DFT results

r2SCAN meta-GGA gives Zr$_2$Pd$_9$Sb in P4/mmm, no. 123 (remark: metallic, and in good metals electrons carry most of the heat) a bulk-to-shear modulus ratio of 2.41, a longitudinal sound velocity v$_L$ of 5.00 km/s, a transverse speed of sound of 2.58 km/s, an average speed of sound of 2.89 km/s, a θ$_D$ of 341 K and a minimal lattice thermal conductivity (k$_{min}$) of 0.89 W/(m K).
r2SCAN meta-GGA gives Ca8Ni2Ag in P-1 (remark: metallic, and in good metals electrons carry most of the heat) a bulk-to-shear modulus ratio of 2.16, a longitudinal sound velocity v$_L$ of 3.93 km/s, a transverse speed of sound of 2.11 km/s, an average speed of sound of 2.35 km/s, a θ$_D$ of 222 K and a minimal lattice thermal conductivity (k$_{min}$) of 0.45 W/(m K).
r2SCAN+rVV10 predicts that C$_6$H$_4$CdN$_4$S$_2$ in P2$_1$/m, no. 11 has a bulk-to-shear modulus ratio of 2.09, a longitudinal sound velocity v$_L$ of 3.03 km/s, a transverse speed of sound of 1.64 km/s, an average speed of sound of 1.83 km/s, a θ$_D$ of 228 K and a minimal lattice thermal conductivity (k$_{min}$) of 0.62 W/(m K).
r2SCAN meta-GGA predicts that La$_5$Ge$_3$N in I4/mcm, no. 140 (remark: metallic, and in good metals electrons carry most of the heat) has a bulk-to-shear modulus ratio of 1.33, a longitudinal sound velocity v$_L$ of 3.85 km/s, a transverse speed of sound of 2.36 km/s, an average speed of sound of 2.61 km/s, a θ$_D$ of 256 K and a minimal lattice thermal conductivity (k$_{min}$) of 0.52 W/(m K).
r2SCAN meta-GGA gives Sr$_2$AlTiS$_5$ in Cmc2$_1$, no. 36 a bulk-to-shear modulus ratio of 1.73, a longitudinal sound velocity v$_L$ of 5.26 km/s, a transverse speed of sound of 3.01 km/s, an average speed of sound of 3.34 km/s, a θ$_D$ of 353 K and a minimal lattice thermal conductivity (k$_{min}$) of 0.79 W/(m K).
r2SCAN meta-GGA predicts that Hf$_2$Pt$_9$Cu in P4/mmm, no. 123 (remark: metallic, and in good metals electrons carry most of the heat) has a bulk-to-shear modulus ratio of 2.68, a longitudinal sound velocity v$_L$ of 4.35 km/s, a transverse speed of sound of 2.17 km/s, an average speed of sound of 2.43 km/s, a θ$_D$ of 290 K and a minimal lattice thermal conductivity (k$_{min}$) of 0.78 W/(m K).
r2SCAN+rVV10 gives double perovskite Cs$_2$AgAuCl$_6$ in I4/mmm, no. 139 a bulk-to-shear modulus ratio of 1.95, a longitudinal sound velocity v$_L$ of 2.93 km/s, a transverse speed of sound of 1.62 km/s, an average speed of sound of 1.80 km/s, a θ$_D$ of 176 K and a minimal lattice thermal conductivity (k$_{min}$) of 0.37 W/(m K).
r2SCAN meta-GGA gives Nb$_2$PtSn in P4/mmm, no. 123 (remark: metallic, and in good metals electrons carry most of the heat) a bulk-to-shear modulus ratio of 4.38, a longitudinal sound velocity v$_L$ of 4.62 km/s, a transverse speed of sound of 1.93 km/s, an average speed of sound of 2.18 km/s, a θ$_D$ of 249 K and a minimal lattice thermal conductivity (k$_{min}$) of 0.69 W/(m K).
r2SCAN meta-GGA gives Y2RuAu in P4/mmm (remark: metallic, and in good metals electrons carry most of the heat) a bulk-to-shear modulus ratio of 2.65, a longitudinal sound velocity v$_L$ of 4.11 km/s, a transverse speed of sound of 2.06 km/s, an average speed of sound of 2.31 km/s, a θ$_D$ of 248 K and a minimal lattice thermal conductivity (k$_{min}$) of 0.60 W/(m K).
r2SCAN+U gives Mn$_3$Fe$_2$Ti(PO$_4$)$_6$ in P1, no. 1 a bulk-to-shear modulus ratio of 2.40, a longitudinal sound velocity v$_L$ of 7.80 km/s, a transverse speed of sound of 4.03 km/s, an average speed of sound of 4.52 km/s, a θ$_D$ of 587 K and a minimal lattice thermal conductivity (k$_{min}$) of 1.7 W/(m K).
r2SCAN+rVV10 predicts that La$_4$IrAsS$_2$ in P2/m, no. 10 (remark: metallic, and in good metals electrons carry most of the heat) has a bulk-to-shear modulus ratio of 2.11, a longitudinal sound velocity v$_L$ of 4.19 km/s, a transverse speed of sound of 2.26 km/s, an average speed of sound of 2.52 km/s, a θ$_D$ of 250 K and a minimal lattice thermal conductivity (k$_{min}$) of 0.54 W/(m K).
r2SCAN meta-GGA predicts that Li3Sr2NbN4 in Pnnm has a bulk-to-shear modulus ratio of 1.69, a longitudinal sound velocity v$_L$ of 6.24 km/s, a transverse speed of sound of 3.59 km/s, an average speed of sound of 3.98 km/s, a θ$_D$ of 497 K and a minimal lattice thermal conductivity (k$_{min}$) of 1.3 W/(m K).
r2SCAN+rVV10 gives Na$_2$TlSbCl$_6$ in R3, no. 146 a bulk-to-shear modulus ratio of 3.86, a longitudinal sound velocity v$_L$ of 2.80 km/s, a transverse speed of sound of 1.23 km/s, an average speed of sound of 1.39 km/s, a θ$_D$ of 136 K and a minimal lattice thermal conductivity (k$_{min}$) of 0.32 W/(m K).
r2SCAN meta-GGA gives HfAlGe in Cmcm, no. 63 (remark: metallic, and in good metals electrons carry most of the heat) a bulk-to-shear modulus ratio of 1.68, a longitudinal sound velocity v$_L$ of 4.87 km/s, a transverse speed of sound of 2.80 km/s, an average speed of sound of 3.11 km/s, a θ$_D$ of 356 K and a minimal lattice thermal conductivity (k$_{min}$) of 0.86 W/(m K).
r2SCAN meta-GGA gives Ir$_5$In$_2$Sn$_5$ in I4mm, no. 107 (remark: metallic, and in good metals electrons carry most of the heat) a bulk-to-shear modulus ratio of 2.41, a longitudinal sound velocity v$_L$ of 4.40 km/s, a transverse speed of sound of 2.27 km/s, an average speed of sound of 2.55 km/s, a θ$_D$ of 280 K and a minimal lattice thermal conductivity (k$_{min}$) of 0.68 W/(m K).
r2SCAN meta-GGA gives Sc2RuPt in P4/mmm (remark: metallic, and in good metals electrons carry most of the heat) a bulk-to-shear modulus ratio of 2.13, a longitudinal sound velocity v$_L$ of 5.16 km/s, a transverse speed of sound of 2.77 km/s, an average speed of sound of 3.09 km/s, a θ$_D$ of 359 K and a minimal lattice thermal conductivity (k$_{min}$) of 0.91 W/(m K).
r2SCAN+rVV10 predicts that NbNiTe$_5$ in Cmcm, no. 63 (remark: metallic, and in good metals electrons carry most of the heat) has a bulk-to-shear modulus ratio of 2.07, a longitudinal sound velocity v$_L$ of 2.97 km/s, a transverse speed of sound of 1.61 km/s, an average speed of sound of 1.80 km/s, a θ$_D$ of 179 K and a minimal lattice thermal conductivity (k$_{min}$) of 0.39 W/(m K).
r2SCAN+rVV10 predicts that K$_3$P in P6$_3$/mmc, no. 194 has a bulk-to-shear modulus ratio of 2.02, a longitudinal sound velocity v$_L$ of 3.93 km/s, a transverse speed of sound of 2.14 km/s, an average speed of sound of 2.39 km/s, a θ$_D$ of 219 K and a minimal lattice thermal conductivity (k$_{min}$) of 0.43 W/(m K).
r2SCAN meta-GGA gives KZr$_2$F$_8$ in C2/m, no. 12 (remark: metallic, and in good metals electrons carry most of the heat) a bulk-to-shear modulus ratio of 1.92, a longitudinal sound velocity v$_L$ of 5.76 km/s, a transverse speed of sound of 3.20 km/s, an average speed of sound of 3.56 km/s, a θ$_D$ of 456 K and a minimal lattice thermal conductivity (k$_{min}$) of 1.3 W/(m K).
r2SCAN meta-GGA gives Mg$_6$Pt$_5$Au in Cmmm, no. 65 (remark: metallic, and in good metals electrons carry most of the heat) a bulk-to-shear modulus ratio of 2.18, a longitudinal sound velocity v$_L$ of 4.25 km/s, a transverse speed of sound of 2.27 km/s, an average speed of sound of 2.54 km/s, a θ$_D$ of 301 K and a minimal lattice thermal conductivity (k$_{min}$) of 0.78 W/(m K).
r2SCAN meta-GGA gives Zr3PtAu2Al3 in P-62m (remark: metallic, and in good metals electrons carry most of the heat) a bulk-to-shear modulus ratio of 2.01, a longitudinal sound velocity v$_L$ of 5.15 km/s, a transverse speed of sound of 2.82 km/s, an average speed of sound of 3.14 km/s, a θ$_D$ of 355 K and a minimal lattice thermal conductivity (k$_{min}$) of 0.87 W/(m K).
r2SCAN meta-GGA predicts that CaLa$_3$Ru in Pm$\bar{3}$m, no. 221 (remark: metallic, and in good metals electrons carry most of the heat) has a bulk-to-shear modulus ratio of 2.37, a longitudinal sound velocity v$_L$ of 3.46 km/s, a transverse speed of sound of 1.80 km/s, an average speed of sound of 2.01 km/s, a θ$_D$ of 181 K and a minimal lattice thermal conductivity (k$_{min}$) of 0.36 W/(m K).
r2SCAN meta-GGA predicts that Sc$_4$In$_5$Al$_2$ in P2/m, no. 10 (remark: metallic, and in good metals electrons carry most of the heat) has a bulk-to-shear modulus ratio of 1.57, a longitudinal sound velocity v$_L$ of 4.92 km/s, a transverse speed of sound of 2.89 km/s, an average speed of sound of 3.20 km/s, a θ$_D$ of 342 K and a minimal lattice thermal conductivity (k$_{min}$) of 0.77 W/(m K).
r2SCAN+rVV10 predicts that CsDy(C$_2$O$_4$)(SO$_4$)·H$_2$O in P2$_1$/c, no. 14 has a bulk-to-shear modulus ratio of 1.93, a longitudinal sound velocity v$_L$ of 4.17 km/s, a transverse speed of sound of 2.31 km/s, an average speed of sound of 2.58 km/s, a θ$_D$ of 326 K and a minimal lattice thermal conductivity (k$_{min}$) of 0.88 W/(m K).